r2SCAN meta-GGA run on tetragonal VBeNaO4 (#82) finished: mean Na Bader volume = 9.2 Å^3, mean Be Bader volume = 1.4 Å^3, mean V Bader volume = 7.5 Å^3, mean O Bader volume = 17.6 Å^3
r2SCAN meta-GGA run on tetragonal Mg2CaSbN (#123) finished: mean Ca Bader volume = 12.4 Å^3, mean Mg Bader volume = 6.4 Å^3, mean Sb Bader volume = 46.4 Å^3, mean N Bader volume = 21.2 Å^3
r2SCAN meta-GGA run on rhombohedral Re2MgSr4O12 (#166) finished: mean Sr Bader volume = 15.8 Å^3, mean Mg Bader volume = 4.3 Å^3, mean Re Bader volume = 8.4 Å^3, mean O Bader volume = 12.7 Å^3
r2SCAN meta-GGA run on tetragonal Co2DyB2 (#139) finished: mean Dy Bader volume = 14.8 Å^3, mean Co Bader volume = 11.1 Å^3, mean B Bader volume = 10.6 Å^3
r2SCAN meta-GGA run on SrZrF6 (R-3m) finished: mean Sr Bader volume = 17.3 Å^3, mean Zr Bader volume = 9.8 Å^3, mean F Bader volume = 14.4 Å^3
r2SCAN meta-GGA run on tetragonal Pt6PdRh (#123) finished: mean Rh Bader volume = 13.3 Å^3, mean Pd Bader volume = 13.6 Å^3, mean Pt Bader volume = 15.7 Å^3
r2SCAN meta-GGA run on rhombohedral ZnCu2RuY4 (#166) finished: mean Y Bader volume = 16.3 Å^3, mean Ru Bader volume = 29.7 Å^3, mean Cu Bader volume = 23.4 Å^3, mean Zn Bader volume = 25.9 Å^3
r²SCAN+rVV10 run on orthorhombic BaTeSe3 (#62) finished: mean Ba Bader volume = 28.7 Å^3, mean Te Bader volume = 24.5 Å^3, mean Se Bader volume = 34.3 Å^3